CeCoP (P63/mmc) was studied in r2SCAN, where its total magnetic moment per formula unit equals 0.08 μB.